Calculated properties

r2SCAN+rVV10 run on lead(111) on top of hafnium nitride (001) finished: work of separation = 1.51 J/m², work of adhesion (at most twice the metal's surface energy) = 0.93 J/m², contact angle = 0 degrees, spacing = 2.96 Å
r2SCAN run on Mg5Rh2Au [Pbam] finished: field gradient Vzz (Rh) = 1.33 ×10²¹ V/m²
r2SCAN+U run on Mo2NiBaO8 [R-3, no. 148], calculated at 300 K finished: lattice thermal conductivity within one 100 nm grain (a) = 1.7 W/(m K), lattice thermal conductivity within one 100 nm grain (b) = 1.7 W/(m K), lattice thermal conductivity within one 100 nm grain (c) = 1.1 W/(m K)
r2SCAN+rVV10 run on Mg2CdSe3 [Cc], at 300 K finished: lattice thermal conductivity = 5.4 W/(m K), isotopically pure lattice thermal conductivity = 5.5 W/(m K), lattice thermal conductivity in 100 nm grains = 2.7 W/(m K), lattice thermal diffusivity = 3.7 mm²/s, isochoric heat capacity = 1.44 MJ/(m³ K), heat capacity weighted anharmonic linewidth percent of frequency = 1.0